Computed values

r2SCAN meta-GGA predicts that Ba2BiNbO6 (space group C2/m, no. 12) has a unit cell volume (20 atoms) of 315.4 Å³. PET-MAD-S 1.6 (machine-learned potential) gives Pb5SSeTe3 (space group R3m, no. 160) a unit cell volume (hexagonal axes, 30 atoms) of 967.6 Å³ and a volume per atom of 32.25 Å³. HSE06 hybrid DFT gives TaAu (space group P4/mmm, no. 123) a unit cell volume of 34.62 Å³ and a number of atoms in the cell of 2. r2SCAN meta-GGA gives Ta3Cd2 (space group I4/mmm, no. 139) a unit cell volume (Z = 2) of 191.9 Å³. r2SCAN+rVV10 gives ZnIn4SnN6 (space group P21, no. 4) a unit cell volume of 353.8 Å³ and a number of formula units Z of 2. DFT (PBEsol) gives Rh3NiAl2 (space group P4/mmm, no. 123) a unit cell volume (Z = 1) of 77.08 Å³. r2SCAN meta-GGA gives BaBeB4O8 (space group P21) a unit cell volume of 252.3 Å³, a number of formula units Z of 2 and a volume per atom of 9.010 Å³. DFT (PBEsol) predicts that Ba2IrAu (space group R3m, no. 160) has a unit cell volume (hexagonal axes, 12 atoms) of 445.4 Å³ and a volume per atom of 37.11 Å³. PET-OMAD-S (machine-learned potential) gives LiNbS3 (space group Amm2, no. 38) a unit cell volume (Z = 2) of 227.2 Å³. DFT-LDA predicts that β-dimagnesium silicide has a unit cell volume (12 atoms) of 246.3 Å³. DFT (PBEsol) gives Au2GaPb2 (space group Cmc21) a unit cell volume of 497.6 Å³ and a number of atoms in the cell of 20. SevenNet-0 (machine-learned potential) gives SnSi2O6 (space group C222) a unit cell volume (18 atoms) of 297.9 Å³. GFN1-xTB (tight binding) gives Pb2Te3 (space group C2/c, no. 15) (remark: doubtful: it relaxed to a cell whose proportions differ from the given one's by over 8%) a unit cell volume (Z = 4) of 588.3 Å³. SOGGA gives MoNiAl (space group Imma, no. 74) a unit cell volume of 153.2 Å³ and a number of formula units Z of 4. DFT (PBE) gives VSnH (space group P-6m2, no. 187) a unit cell volume (Z = 1) of 38.61 Å³. r2SCAN meta-GGA gives NiZn2Si (space group I4/mmm) a unit cell volume of 100.4 Å³ and a number of formula units Z of 2. r2SCAN+rVV10 gives KMn4AsTe3 (space group I4mm) a unit cell volume of 483.1 Å³, a number of formula units Z of 2 and a volume per atom of 26.84 Å³. DFT (PBEsol) predicts that lead hafnium oxide (space group I4/m, no. 87) has a unit cell volume (40 atoms) of 663.1 Å³. r2SCAN meta-GGA predicts that WCoSn (space group F-43m, no. 216) has a unit cell volume of 201.5 Å³ and a number of formula units Z of 4. DFT (PBEsol) predicts that YAg2Si2 (space group Fmmm, no. 69) has a unit cell volume (20 atoms) of 357.2 Å³. r2SCAN+U gives cesium vanadium trioxide (space group Pbcm, no. 57) a unit cell volume of 388.4 Å³ and a number of atoms in the cell of 20. SevenNet-l3i5 (machine-learned potential) gives Nb3W (space group P4/mmm, no. 123) a unit cell volume of 71.25 Å³ and a number of formula units Z of 1. r2SCAN meta-GGA predicts that iridium monophosphide (space group Pnma, no. 62) has a unit cell volume of 115.7 Å³ and a number of formula units Z of 4. DFT (PBEsol) gives W2MoCo2Ni7 (space group C2/m, no. 12) a unit cell volume of 274.5 Å³ and a number of formula units Z of 2.